Calculated properties

Al3Hf3Ti2 in P6_3/mcm | r²SCAN | Fermi-level density of states: 0.86 per eV per atom
BaIr2Si2 in Fddd | r²SCAN | Fermi-level density of states: 0.52 per eV per atom